DFT results

Within r2SCAN with HSE06 band edges, N on the O site in monoclinic niobium dioxide (space group P21/c) (site 4e, (x, y, z) = (0.12, 0.73, 0.4), μ limit with the lowest defect E_form) (remark: further charges may be stable) is found to have an energy of formation for net charge -1 with the electron chemical potential at the VBM of 1.64 eV.
In on the Cd site in monoclinic magnesium cadmium telluride (Mg2CdTe3) (space group Cc) (under the most favorable growth conditions for the defect) was studied in r2SCAN+rVV10 with HSE06 band edges, where its energy of formation for net charge +1 with the electron chemical potential at the VBM equals -1.12 eV and its energy of formation for net charge -1 with the electron chemical potential at the VBM equals 3.16 eV.
Within r2SCAN with HSE06 band edges, an O monovacancy in monoclinic Li4InAsO6 (space group C2) (4c position, (x, y, z) = (0.22, 0.15, 0.28), growth chemical potentials minimizing the defect's E_form) (remark: further charges may be stable) is found to have an energy of formation for net charge +2 with the electron chemical potential at the VBM of -4.09 eV, an energy of formation for net charge +1 with the electron chemical potential at the VBM of -1.40 eV, an energy of formation for net charge 0 with the electron chemical potential at the VBM of 1.14 eV, an energy of formation for net charge -1 with the electron chemical potential at the VBM of 5.49 eV and an energy of formation for net charge -2 with the electron chemical potential at the VBM of 9.87 eV.
Cl on O's site in cerussite (PbCO3) (space group Pnma) (site 4c at 0.1 0.25 0.59, in the growth that favours it most) was studied in r2SCAN with HSE06 band edges, where its energy of formation for net charge 0 with the electron chemical potential at the VBM equals 3.00 eV and its energy of formation for net charge -1 with the electron chemical potential at the VBM equals 5.08 eV.
Within r2SCAN with HSE06 band edges, N on the O site in monoclinic Dy2OS2 (space group P21/c) (under the most favorable growth conditions for the defect) is found to have an energy of formation for net charge +3 with the electron chemical potential at the VBM of 0.23 eV, an energy of formation for net charge +2 with the electron chemical potential at the VBM of 0.35 eV, an energy of formation for net charge +1 with the electron chemical potential at the VBM of 0.72 eV and an energy of formation for net charge -1 with the electron chemical potential at the VBM of 2.45 eV.
Within r2SCAN+rVV10 with HSE06 band edges, a Te monovacancy in hexagonal Ta6O13(TeO3)2 (space group P63/m) (under the most favorable growth conditions for the defect) is found to have an energy of formation for net charge -4 with the electron chemical potential at the VBM of 11.19 eV.
Within r2SCAN with HSE06 band edges, a Si monovacancy in K-phase YSiO2N (space group C2/c) (8f site at (0.22, 0.46, 0.12), most favorable growth conditions for the defect) (remark: further charges may be stable; By its imaginary polar vibration the perfect crystal would distort at 0 K, and these numbers are for the undistorted form) is found to have an energy of formation for net charge -4 with the electron chemical potential at the VBM of 18.17 eV.
An O monovacancy in triclinic Sr3Ge2B6O16 (space group P-1) (most favourable growth environment for this defect, position 2i, (x, y, z) = (0.33, 0.93, 0.2)) was studied in r2SCAN with HSE06 band edges (remark: further charges may be stable), where its energy of formation for net charge +2 with the electron chemical potential at the VBM equals -4.17 eV, its energy of formation for net charge +1 with the electron chemical potential at the VBM equals -0.28 eV and its energy of formation for net charge 0 with the electron chemical potential at the VBM equals 3.46 eV.
Within r2SCAN with HSE06 band edges, an Al monovacancy in rhombohedral Al2(CN2)3 (space group R-3c) (chemical potential limit: equilibrium with host decomposition phases) is found to have an energy of formation for net charge +1 with the electron chemical potential at the VBM of 5.86 eV, an energy of formation for net charge -2 with the electron chemical potential at the VBM of 8.70 eV and an energy of formation for net charge -3 with the electron chemical potential at the VBM of 11.26 eV.
Within r2SCAN with HSE06 band edges, a Nb-on-Cu antisite in sulvanite copper niobium sulfide (under the most favorable growth conditions for the defect) is found to have an energy of formation for net charge +1 with the electron chemical potential at the VBM of 1.97 eV, an energy of formation for net charge 0 with the electron chemical potential at the VBM of 3.25 eV, an energy of formation for net charge -1 with the electron chemical potential at the VBM of 5.42 eV and an energy of formation for net charge -2 with the electron chemical potential at the VBM of 8.52 eV.
Within r2SCAN+rVV10 with HSE06 band edges, As on P's site in Sr5P8 (space group C2/m) (site 4i at 0.29 0 0.74, in the growth that favours it most) is found to have an energy of formation for net charge +2 with the electron chemical potential at the VBM of 0.72 eV, an energy of formation for net charge +1 with the electron chemical potential at the VBM of 0.29 eV, an energy of formation for net charge 0 with the electron chemical potential at the VBM of 0.03 eV, an energy of formation for net charge -1 with the electron chemical potential at the VBM of 2.14 eV and an energy of formation for net charge -2 with the electron chemical potential at the VBM of 4.40 eV.
Within r2SCAN+rVV10 with HSE06 band edges, a Be interstitial in tetragonal mercury beryllium selenide (Hg4BeSe5) (space group I-4) (under the most favorable growth conditions for the defect) (remark: further charges may be stable) is found to have an energy of formation for net charge +2 with the electron chemical potential at the VBM of 0.18 eV, an energy of formation for net charge +1 with the electron chemical potential at the VBM of 0.79 eV and an energy of formation for net charge 0 with the electron chemical potential at the VBM of 1.40 eV.
Within r2SCAN with HSE06 band edges, an O monovacancy in rhombohedral BiAlO3 (space group R3c) (under the most favorable growth conditions for the defect) is found to have an energy of formation for net charge -4 with the electron chemical potential at the VBM of 19.51 eV.
Interstitial H in YAlO3 (space group Pnma) (in the growth that favours it most) was studied in r2SCAN with HSE06 band edges, where its energy of formation for net charge +1 with the electron chemical potential at the VBM equals -1.19 eV, its energy of formation for net charge 0 with the electron chemical potential at the VBM equals 4.21 eV and its energy of formation for net charge -1 with the electron chemical potential at the VBM equals 8.10 eV.
A K-on-Cs antisite in trigonal CsK2Ho(PO4)2 (space group P-3m1) (under the most favorable growth conditions for the defect) was studied in r2SCAN with HSE06 band edges, where its energy of formation for net charge 0 with the electron chemical potential at the VBM equals 0.35 eV and its energy of formation for net charge -1 with the electron chemical potential at the VBM equals 7.73 eV.
Within r2SCAN with HSE06 band edges, an O interstitial in orthorhombic magnesium zinc oxide (MgZn3O4) (space group Pmn21) (under the most favorable growth conditions for the defect) is found to have an energy of formation for net charge +1 with the electron chemical potential at the VBM of 1.99 eV, an energy of formation for net charge 0 with the electron chemical potential at the VBM of 2.83 eV, an energy of formation for net charge -1 with the electron chemical potential at the VBM of 5.87 eV and an energy of formation for net charge -2 with the electron chemical potential at the VBM of 8.66 eV.
An O monovacancy in monoclinic strontium bismuth oxide (SrBiO3) (space group C2/c) (Wyckoff position 8f (0.18, 0.03, 0.37), chemical potentials set by the host's decomposition products) was studied in r2SCAN with HSE06 band edges (remark: further charges may be stable), where its energy of formation for net charge 0 with the electron chemical potential at the VBM equals 1.26 eV, its energy of formation for net charge -1 with the electron chemical potential at the VBM equals 2.52 eV and its energy of formation for net charge -2 with the electron chemical potential at the VBM equals 3.59 eV.
Within r2SCAN with HSE06 band edges, K on the Ba site in monoclinic barium silver palladium fluoride (BaAg2PdF6) (space group C2/m) (under the most favorable growth conditions for the defect) is found to have an energy of formation for net charge 0 with the electron chemical potential at the VBM of 0.26 eV and an energy of formation for net charge -1 with the electron chemical potential at the VBM of 1.46 eV.
Within r2SCAN with HSE06 band edges, Mg on Na's site in Na6CdCl8 (space group Fm-3m) (in the growth that favours it most) (remark: further charges may be stable) is found to have an energy of formation for net charge +1 with the electron chemical potential at the VBM of -2.94 eV, an energy of formation for net charge 0 with the electron chemical potential at the VBM of 1.08 eV and an energy of formation for net charge -1 with the electron chemical potential at the VBM of 6.71 eV.
N on S's site in Sr2Bi2O2S3 (space group C2/m) (site 4i at 0.37 0 0.29, in the growth that favours it most) was studied in r2SCAN with HSE06 band edges, where its energy of formation for net charge +1 with the electron chemical potential at the VBM equals 4.72 eV, its energy of formation for net charge 0 with the electron chemical potential at the VBM equals 3.94 eV and its energy of formation for net charge -1 with the electron chemical potential at the VBM equals 4.26 eV.
Within r2SCAN+rVV10 with HSE06 band edges, interstitial O in SrSeO3 (space group P21/c) (in the growth that favours it most) (remark: further charges may be stable) is found to have an energy of formation for net charge 0 with the electron chemical potential at the VBM of 0.91 eV and an energy of formation for net charge -2 with the electron chemical potential at the VBM of 7.78 eV.
A S monovacancy in tetragonal AgCu2SbS4 (space group I-42m) (under the most favorable growth conditions for the defect) was studied in r2SCAN with HSE06 band edges (remark: further charges may be stable), where its energy of formation for net charge 0 with the electron chemical potential at the VBM equals 0.65 eV.
Within r2SCAN+rVV10 with HSE06 band edges, Li on the Cd site in tetragonal Ag2CdSiTe4 (space group I-42m) (under the most favorable growth conditions for the defect) is found to have an energy of formation for net charge 0 with the electron chemical potential at the VBM of 0.53 eV and an energy of formation for net charge -1 with the electron chemical potential at the VBM of 0.57 eV.
A Rb interstitial in monoclinic rubidium silver sulfide (Rb2Ag4S3) (space group C2/m) (under the most favorable growth conditions for the defect) was studied in r2SCAN with HSE06 band edges, where its energy of formation for net charge +1 with the electron chemical potential at the VBM equals 1.52 eV and its energy of formation for net charge 0 with the electron chemical potential at the VBM equals 2.43 eV.
Within r2SCAN+rVV10 with HSE06 band edges, Si on the Al site in rhombohedral barium aluminum arsenide (Ba3Al3As5) (space group R-3c) (36f site at (0.03, 0.48, 0.05), most favorable growth conditions for the defect) is found to have an energy of formation for net charge +1 with the electron chemical potential at the VBM of -0.33 eV and an energy of formation for net charge -1 with the electron chemical potential at the VBM of 2.47 eV.
A Cl monovacancy in triclinic C11H16Cl3N5Pd (space group P-1) (Wyckoff position 2i (0.33, 0.46, 0.28), chemical potentials set by the decomposition products) was studied in r2SCAN+rVV10 with HSE06 band edges, where its energy of formation for net charge +1 with the electron chemical potential at the VBM equals -0.41 eV, its energy of formation for net charge 0 with the electron chemical potential at the VBM equals 0.92 eV and its energy of formation for net charge -1 with the electron chemical potential at the VBM equals 3.30 eV.
Within r2SCAN+rVV10 with HSE06 band edges, N on the Se site in monoclinic silver zinc indium selenide (AgZnInSe3) (space group Cm) (under growth conditions most conducive to the defect, on the 2a site at (0.18, 0, 0.94)) is found to have an energy of formation for net charge 0 with the electron chemical potential at the VBM of 3.15 eV and an energy of formation for net charge -1 with the electron chemical potential at the VBM of 3.26 eV.
Within r2SCAN with HSE06 band edges, a Mo monovacancy in scheelite-type strontium molybdate (under the most favorable growth conditions for the defect) is found to have an energy of formation for net charge +2 with the electron chemical potential at the VBM of 1.08 eV, an energy of formation for net charge +1 with the electron chemical potential at the VBM of 2.36 eV, an energy of formation for net charge 0 with the electron chemical potential at the VBM of 5.51 eV, an energy of formation for net charge -1 with the electron chemical potential at the VBM of 8.60 eV and an energy of formation for net charge -3 with the electron chemical potential at the VBM of 16.07 eV.
S vacancy in TiS3 (space group P21/m) (site 2e at 0.62 0.25 0.83, in the growth that favours it most) was studied in r2SCAN+rVV10 with HSE06 band edges, where its energy of formation for net charge 0 with the electron chemical potential at the VBM equals 0.23 eV.
Within r2SCAN with HSE06 band edges, O vacancy in AgZnPO4 (space group P21/c) (site 4e at 0.35 0.67 0.12, in the growth that favours it most) (remark: further charges may be stable) is found to have an energy of formation for net charge 0 with the electron chemical potential at the VBM of 2.91 eV.
N on O's site in NiAs-type BaO (space group P63/mmc) (in the growth that favours it most) was studied in r2SCAN with HSE06 band edges, where its energy of formation for net charge 0 with the electron chemical potential at the VBM equals 1.34 eV and its energy of formation for net charge -1 with the electron chemical potential at the VBM equals 3.47 eV.
As on the S site in monoclinic Rb6InP3S14 (space group C2/c) (8f site at (0.13, 0.39, 0.24), most favorable growth conditions for the defect) was studied in r2SCAN+rVV10 with HSE06 band edges, where its energy of formation for net charge +1 with the electron chemical potential at the VBM equals 0.18 eV, its energy of formation for net charge 0 with the electron chemical potential at the VBM equals 0.85 eV and its energy of formation for net charge -1 with the electron chemical potential at the VBM equals 2.65 eV.